Compound & Space group & Case & Functional & Result \\
\hline
VPt$_{3}$Se$_{8}$ & P$\bar{3}$m1 & nanosheet, 2L & PBE+D3(BJ) & cleavage energy E$_{cl}$ 0.72 J m-2 \\
LiGa$_{2}$ & Fm$\bar{3}$m & - & DFT-PBE & softest optical mode frequency at q = 0 (negative if unstable) 105.4 cm-1 \\